{"formula": "SnPb4TeS4", "sg": "R3m, No. 160", "xc": "r²SCAN+rVV10", "electron band mass [mₑ]": 0.18}
{"formula": "Bi2O2Te", "sg": "I4/mmm", "case": "-1.6% biaxial strain in the (001) plane", "xc": "GGA-PBEsol", "lowest ω_opt(Γ) (< 0 if imaginary) [cm-1]": 60.44}
{"formula": "Ba2Cu2Se2S", "sg": "C2/m", "xc": "r²SCAN+rVV10 shifted to the HSE06 gap", "computed E_onset − E_g [eV]": 0.18, "photon energy hν at the 10 per micron onset of direct absorption [eV]": 2.80, "α_dir(589 nm) [per μm]": 0.33, "ideal solar cell efficiency for a 0.5 μm thick absorber with direct absorption only [%]": 18.0}
{"formula": "SrCaZn2Sn2", "sg": "P-3m1", "xc": "r²SCAN", "electric field gradient V_zz at Sr [×10²¹ V/m²]": -0.02, "electric field gradient V_zz at Ca [×10²¹ V/m²]": 0.12, "EFG asymmetry (Ca)": 0.00, "magnitude of the Ca quadrupole coupling constant [MHz]": 0.121, "max. NQR freq. (Ca) [MHz]": 0.026, "electric field gradient V_zz at Zn [×10²¹ V/m²]": 9.78}
{"formula": "CaMgBr4", "sg": "C2/m", "xc": "r²SCAN+rVV10", "hole effective mass along a* [mₑ]": 0.56, "hole effective mass along c [mₑ]": 3.3, "m_h* (∥ b) [mₑ]": 3.4}
{"formula": "MoRh6Ga", "sg": "P4/mmm", "xc": "r²SCAN", "volume per atom [Å^3/atom]": 13.9}
{"formula": "Zn9Cu2La3", "sg": "Immm, No. 71", "xc": "r²SCAN", "electric field gradient V_zz at Cu [×10²¹ V/m²]": 2.30, "EFG asymmetry (Cu)": 0.75, "magnitude of the Cu quadrupole coupling constant [MHz]": 12.2, "max. NQR freq. (Cu) [MHz]": 6.67}
{"formula": "SbAt3", "sg": "R-3, No. 148", "case": "ultrathin sheet, 1 ML", "xc": "optB88-vdW", "cleaving energy [J/m2]": 0.25}
{"formula": "AlInAg2Te4", "sg": "I-4, No. 82", "xc": "AMSET without the carriers' screening of phonons (r²SCAN's bands fitted to HSE06's, with spin-orbit coupling)", "fraction of electron scattering due to polar phonons in the pure crystal at 300 K [%]": 95, "thermoelectric power factor (PF) anisotropy ratio, best/worst axis, with electron doping optimised for the best axis (AMSET, T = 300 K)": 1.1, "n-type PF_max at 300 K (AMSET, best axis) [μW/(cm K²)]": 4.7, "electrical conductivity at an electron concentration of 10¹⁹ cm⁻³ and 300 K (AMSET) [S/cm]": 494, "electron mobility at n = 10¹⁹ cm⁻³ and 300 K (AMSET) [cm² V⁻¹ s⁻¹]": 308}
{"formula": "Dy2SiO4Se", "sg": "Pbcm, No. 57", "xc": "r²SCAN", "nearest-neighbour Si–O distance [Å]": 1.63, "nearest-neighbour Dy–O distance [Å]": 2.34, "nearest-neighbour Dy–Se distance [Å]": 2.87}
{"formula": "BiPd12Mn3", "sg": "P4/mmm, No. 123", "xc": "r²SCAN", "incompressibility [GPa]": 157}
{"formula": "Ba2SrSb2", "sg": "P-3m1", "xc": "LDA", "incompressibility [GPa]": 32}
{"formula": "Sn2AlAu3", "sg": "Pm, No. 6", "xc": "r²SCAN", "electronic density of states N(E_F) with SO coupling [per eV per atom]": 0.40}
{"formula": "Ga3Ni4La2", "sg": "Cmce, No. 64", "xc": "r²SCAN", "unscreened Drude plasma energy [eV]": 2.63, "smallest principal Drude plasma energy ħω_p [eV]": 2.39, "position of the lowest plasmon resonance [eV]": 13.62, "−ε′/ε″ (633 nm)": 0.06, "solar absorptance of an opaque sample [%]": 42, "VLT (10 nm film) [%]": 23}
{"formula": "Ru5Ti4Mg", "sg": "P4/mmm, No. 123", "xc": "r²SCAN", "unscreened Drude plasma energy [eV]": 4.84, "smallest principal Drude plasma energy ħω_p [eV]": 4.68, "position of the lowest plasmon resonance [eV]": 11.16, "solar absorptance of an opaque sample [%]": 44, "VLT (10 nm film) [%]": 11, "width of the hyperbolic region [eV]": 0.00}
{"formula": "CoZrSi2", "sg": "R-3m, No. 166", "xc": "HSE", "volume per atom [Å^3/atom]": 14.3}
{"formula": "keutschite (Cu2AgAsS4)", "xc": "r²SCAN", "lowest ω_opt(Γ) (< 0 if imaginary) [cm-1]": 36.79}
{"formula": "AgCs4I2Cl", "sg": "P2/m, No. 10", "xc": "r²SCAN+rVV10", "electron band mass [mₑ]": 0.73}
{"formula": "Ruddlesden-Popper SnBa2O4", "sg": "I4/mmm, No. 139", "case": "3 GPa", "xc": "WC", "electron band mass [mₑ]": 0.38}
{"formula": "MnCoMgO4", "sg": "P2/m, No. 10", "xc": "r²SCAN+U and HSE06", "electronic part of the relative permittivity (ε_el)": 4.46, "ionic dielectric constant ε_ion": 6.13, "real part of the refractive index": 2.11, "linear birefringence": 0.551, "sub-bandgap reflectance": 0.128, "high-frequency polarizability α_∞ [Å³ per formula unit]": 9.37}
{"formula": "Pt2PSb2Cl", "sg": "P21", "xc": "r²SCAN", "volume per atom [Å^3/atom]": 20.8}
{"formula": "Yb5Si4", "sg": "Pnma, No. 62", "xc": "r²SCAN", "n(Yb 5d) per atom summed over filled states": 1.8, "centre of gravity of the occupied Yb 5d states with respect to the Fermi energy [eV]": -2.73, "n(Yb 4f) per atom summed over filled states": 13.6, "centre of gravity of the occupied Yb 4f states with respect to the Fermi energy [eV]": -0.71, "n(Si 3p) per atom summed over filled states": 3.0, "centre of gravity of the occupied Si 3p states with respect to the Fermi energy [eV]": -2.07}
{"formula": "SnGaPd4Mn2", "sg": "R-3m, No. 166", "xc": "r²SCAN", "total magnetic moment per atom [μB per atom]": 1.10}
{"formula": "BaRh2AsP", "sg": "I4mm", "xc": "HSE", "computed electronic band gap [eV]": 0.00}
{"formula": "Ga2Mo3B2", "sg": "Immm, No. 71", "xc": "rev-vdW-DF2", "remark": "doubtful: it includes the strain energy of another functional's geometry", "E_mix (ref. Mo3B4 and Mo3Ga4, both Immm) [meV atom⁻¹]": 299.5}
{"formula": "Ca5Si2O11C", "sg": "P21/c, No. 14", "xc": "r²SCAN", "E_f [eV per atom]": -3.10, "measured": "formation enthalpy -1410.1 kcal/mol, or -3.2183 eV/atom (spurrite)"}
{"formula": "HoAl3B4O12", "sg": "R32, No. 155", "case": "oxygen vacancy (VO), 18f position, fractional coordinates 0.03, 0.22, 0.19, synthesis conditions most favouring the defect", "xc": "r²SCAN with HSE06 band edges", "remark": "further charges may be stable", "formation energy at the VBM for charge state +2 [eV]": -5.57, "formation energy at the VBM for charge state +1 [eV]": -0.67, "formation energy at the VBM for charge state 0 [eV]": 2.57}
{"formula": "Pm-3m YPd3(100) on I-42d ZnSiAs2(110), fit 2", "xc": "r²SCAN+rVV10", "shortest film–substrate distance [Å]": 2.28, "potential step due to the interface dipole [eV]": 0.205}
{"formula": "Sn2Ag2LaSr", "sg": "P-3m1, No. 164", "xc": "r²SCAN", "ρ × λ parallel to the c axis [10⁻¹⁶ Ω m²]": 23.33}
{"formula": "Zr13Fe2", "sg": "P-1", "xc": "r²SCAN", "C24 [GPa]": -1.9, "C25 [GPa]": 3.6, "C26 [GPa]": 2.8, "C34 [GPa]": 2.3, "C35 [GPa]": -1.4, "C36 [GPa]": 3.9}
{"formula": "a-InGaZnO (atomic ratio In:Ga:Zn:O = 14.3:14.3:14.3:57.1)", "case": "cerium incorporated on the indium site (CeIn), site average", "xc": "HSE", "remark": "this method missed its lab check; a learned potential made the glass; often inside a band", "E_vert(+1→0) referenced to the valence band maximum [eV]": 3.28, "vertical charge transition level below the CBM, charge +1 to 0 [eV]": -0.64}
{"formula": "Al4Ga3Sr", "sg": "P4/mmm, No. 123", "xc": "r²SCAN", "imaginary dielectric function ε_2 (interband only) at 0.5 eV": 33, "imaginary dielectric function ε_2 (interband only) at 0.75 eV": 22, "imaginary dielectric function ε_2 (interband only) at 1 eV": 28, "imaginary dielectric function ε_2 (interband only) at 1.25 eV": 41, "imaginary dielectric function ε_2 (interband only) at 1.5 eV": 38, "imaginary dielectric function ε_2 (interband only) at 2 eV": 29}